[PBEsol] Zn4GeSiO8 [I-4, #82]: unit-cell volume (28 atoms) = 328.3 Å³, volume per atom = 11.73 Å³
[r2SCAN] Mn2Fe3 [C2/c]: unit-cell volume (Z = 4) = 265.6 Å³, volume per atom = 13.28 Å³
[r²SCAN+U+rVV10] Pd2MnCl6 [P-31m, #162]: unit-cell volume = 198.5 Å³, number of formula units Z = 1
[PET-OMat-S (machine-learned potential)] Pd5MgP [P4/mmm, #123]: unit-cell volume (7 atoms) = 108.0 Å³
[r2SCAN] CuScO2 [C2/m, #12]: unit-cell volume = 101.7 Å³, number of atoms in the cell = 8
[PBEsol] SnPSe2 [P21/m]: unit-cell volume = 196.6 Å³, number of formula units Z = 2
[r2SCAN] IrAu4O4 [I4/m, #87]: unit-cell volume (Z = 2) = 422.1 Å³
[SCAN] rock-salt VC [Fm-3m, #225]: unit-cell volume = 71.45 Å³, number of formula units Z = 4
[SCAN+rVV10] IrTa [P4/nmm, #129]: unit-cell volume = 63.89 Å³, number of atoms in the cell = 4
[RPBE] Ti2Ta2VN5 [I4mm]: unit-cell volume = 203.6 Å³, number of atoms in the cell = 20
[r²SCAN+rVV10] Co2TeO3Cl2 [P2_1/m, #11]: unit-cell volume (16 atoms) = 260.5 Å³
[PET-OMAD-S (machine-learned potential)] Cd2Zn2Mg2SSe5 [P3m1, #156]: unit-cell volume (Z = 1) = 299.1 Å³, volume per atom = 24.93 Å³
[PBE+U] cubic TiPbO3 [Pm-3m, #221]: unit-cell volume = 62.74 Å³, number of atoms in the cell = 5
[r2SCAN] FeSrAsO [Pm, #6]: unit-cell volume = 427.0 Å³, number of formula units Z = 6, volume per atom = 17.79 Å³
[r2SCAN] PtTi [Cmcm, #63]: unit-cell volume (Z = 4) = 128.6 Å³
[r2SCAN] W2ZnO5 [Pbca, #61]: unit-cell volume = 716.2 Å³, number of formula units Z = 8